First-principles data

When cubic La6Si2ON (space group Fm-3m) is calculated with DFT-r2SCAN, the enthalpy of formation is -1.23 eV/atom. We ran r2SCAN+U on La2CoIrO6 (space group P21/c) and found that its Co-site μ_spin magnitude (incl. SOC) is 2.59 μB and its total spin moment M_spin with spin–orbit coupling (SOC) is 3.81 μB per formula unit. When orthorhombic CaGeO3 perovskite is calculated with revTPSS, the elastic stiffness coefficient c33 is 317 GPa, the elastic stiffness coefficient c44 is 121 GPa and the elastic stiffness coefficient c66 is 136 GPa. We ran r2SCAN+rVV10 on monoclinic BaPd3Sb2 (barium palladium antimonide) (space group C2/m) and found that its mass density is 8.37 g/cm^3, its energy relative to competing phases is 47 meV per atom, its E_coh is 4.25 eV/atom and its DOS(E_F) is 0.45 per eV per atom. We ran r2SCAN+rVV10 on monoclinic C5H10N2O2 (space group P2_1/c) and found that its enthalpy of formation is -0.42 eV/atom. When orthorhombic Ho2Se3 (holmium selenide) (space group Fddd) is calculated with r2SCAN+rVV10, the maximum phonon frequency is 223 cm-1, the ω_LO,max at Γ is 223 cm-1, the average phonon frequency is 128 cm-1, the Debye temperature from the mean lattice vibrational frequency is 246 K, the max. phononic bandgap width is 0 cm-1 and the zero-point vibrational energy is 23.8 meV per atom. We ran r2SCAN+rVV10 on Pm-3m K3AuO(110) on R-3c AlF3(01-12) and found that its work of separation (WoS) is 0.27 J m-2, its smallest cross-interface atomic separation is 2.59 Å and its interface dipole Δ is -2.08 eV. We ran r2SCAN+SOC on holes in Tc2P3 (space group C2/m) (remark: The undoped crystal's own electrons and holes change the coefficient by 10 μV/K or more up to 10²¹ per cm³ at 300 K, up to 10²¹ at 600 K and up to 10²¹ at 900 K, and the second set's often at heavier doping and lower temperature too. Those values hang on the overlap, and on giving electrons and holes the same relaxation time. r2SCAN can close a real gap. HSE06 gives these bands no gap) and found that its thermopower S with 1e+18 carriers/cm³ at 900 K is 7 uV/K, its thermopower S with 1e+19 carriers/cm³ at 900 K is 7 uV/K, its thermopower S with 1e+20 carriers/cm³ at 900 K is 7 uV/K and its thermopower S with 1e+21 carriers/cm³ at 900 K is 7 uV/K.